Simulation summary

When PbSi3C3Sn (space group #160) is calculated with vdW-DF-cx, the volume of the unit cell (hexagonal axes, 24 atoms) is 367.1 Å³.
When LaRu3B2 (space group #191) is calculated with r2SCAN, the volume of the unit cell is 81.54 Å³ and the number of atoms in the cell is 6.
We ran GFN1-xTB (tight binding) on Ga2AlBAs4 (space group #160) and found that its volume of the unit cell (hexagonal axes, 24 atoms) is 495.7 Å³.
We ran PBE on Li2CdGeS4 (space group #31) and found that its volume of the unit cell is 349.3 Å³, its number of atoms in the cell is 16 and its volume per atom is 21.83 Å³.
When Sc3RuGa2Al3 (space group P-62m) is calculated with r2SCAN, the volume of the unit cell (Z = 1) is 158.2 Å³.
We ran PBE+D3(BJ) on InB7N8 (space group #44) and found that its volume of the unit cell (32 atoms) is 323.5 Å³.
We ran PET-OMat-S (machine-learned potential) on VGe2 (space group I4/mmm) and found that its volume of the unit cell (6 atoms) is 89.52 Å³ and its volume per atom is 14.92 Å³.
When TmAg4Zn (space group #36) is calculated with PBEsol, the volume of the unit cell (24 atoms) is 426.0 Å³ and the volume per atom is 17.75 Å³.